DFT results

r2SCAN predicts that iridium-193 Mössbauer spectra of IrPTe (space group Pbca, no. 61) has an Ir IS vs. Ir metal of -0.11 mm/s.

r²SCAN+rVV10 gives MgYKTe3 (space group Cmcm, no. 63) an occupied Te 5p band center relative to the valence band maximum of -1.67 eV.

r2SCAN gives CdRhGd4 (space group F-43m, no. 216) a Gd 5d partial density of states at the Fermi level per eV per Gd atom of 0.61, a Gd 4f partial density of states at the Fermi level per eV per Gd atom of 0.021, a Rh 4d partial density of states at the Fermi level per eV per Rh atom of 0.13 and a Cd 4d partial density of states at the Fermi level per eV per Cd atom of 0.010.

HSE06 gives interstitial H in cubic Y2O3 (space group Ia-3) an ε(−/+) − E_v of 3.49 eV and an E_c − ε(−/+) of 2.17 eV.

r²SCAN+rVV10 predicts that Y3Te2S2 (space group C2/m) has a ΔE_f of -2.03 eV per atom.

r²SCAN+rVV10 predicts that 1T-PtTe2 (0001) grown on monoclinic CuNbO3 (110) has a shortest nearest-neighbour distance across the interface of 2.74 Å and a potential step due to the interface dipole of -0.193 eV.

r²SCAN and r²SCAN+rVV10 predicts that Ba2S3 (space group I41md, no. 109) has a largest linear electro-optic coefficient of 4.88 pm/V, a largest EO figure of merit n³r of 50.2 pm/V and a max. EO figure of merit n³r/ε_r (ε_r parallel to the field) of 5.05 pm/V.

r²SCAN+rVV10 predicts that In2PbCl4 (space group Pbam, no. 55) has a ⟨q_Bader⟩(Pb) of 1.32 e, a ⟨q_Bader⟩(In) of 0.79 e and a ⟨q_Bader⟩(Cl) of -0.73 e.

HSE06+D3(BJ) predicts that C5H5NO3S (space group P21/c, no. 14) (pressure: 4 GPa) has a min. optical phonon freq. at Γ (imag. as negative) of 33.04 cm-1.

vdW-DF2 gives delta-NaAsSe2 a ΔE_f of -0.60 eV per atom.

r²SCAN+rVV10 shifted to the HSE06 gap gives AgYSrSe3 (space group P21/m, no. 11) a long-wavelength limit of the optical refractive index n_∞ of 2.53, an electronic contribution to the dielectric constant of 6.42, a refractive index at 589 nm of 2.77, a long-wavelength Δn of 0.021, a Δn at 589 nm of 0.100 and a direct-transition absorption onset at α = 1 × 10⁴ cm⁻¹ of 2.32 eV.

r²SCAN+rVV10 predicts that SnScAuTe3 (space group Cmcm, no. 63) has a Re(ε) at 633 nm of 20 and an imaginary part of the dielectric function at 633 nm of 23.

r2SCAN gives a (110) slab of Al2Mg9Sr (space group I41/amd, no. 141) (outermost layer half a layer of SrMg, subsurface 2 Mg) an electron work function of 3.44 eV.

r2SCAN gives TiSrTeO6 (space group P-31c, no. 163) (at T = 300 K) a median mean free path of heat-carrying phonons of 26 nm, a median phonon group velocity (heat-carrying modes) of 2.9 km/s and a median heat-carrier lifetime of 9.6 ps.

r²SCAN+rVV10 predicts that AgInUTe3 (space group Cmcm) has a magnetic moment per atom of 0.00 μB/atom.

r2SCAN predicts that In4AgSr (space group Cmcm, no. 63) has an interband part of Im ε(ω) at a photon energy of 0.5 eV of 114, an interband part of Im ε(ω) at a photon energy of 0.75 eV of 79, an interband part of Im ε(ω) at a photon energy of 1 eV of 64, an interband part of Im ε(ω) at a photon energy of 1.25 eV of 48, an interband part of Im ε(ω) at a photon energy of 1.5 eV of 37 and an interband part of Im ε(ω) at a photon energy of 2 eV of 20.